Computed values

compound	space group	functional	volume of the conventional unit cell [Å³]	number of atoms in the cell
MnCo<sub>2</sub>Ga<sub>3</sub>	#123	r²SCAN	74.01	6